{"formula": "K2Na2OSe", "sg": "P4mm", "case": "-0.8% biaxial strain in the (100) plane", "xc": "PET-OMat-S (machine-learned potential)", "mean atomic volume [Å³/atom]": 23}